compound & space group & theory & density of states at the Fermi level [per eV per atom] \\
\hline
Mn$_{2}$Ni$_{3}$P & R$\bar{3}$m & r2SCAN & 0.60 \\
Ba$_{5}$Sr$_{6}$ & Immm & r2SCAN & 0.82 \\
MoPd$_{2}$Zn & P4/mmm & r2SCAN & 0.38 \\
Ca$_{4}$Mg$_{3}$Al & P4/mmm & r2SCAN & 0.65 \\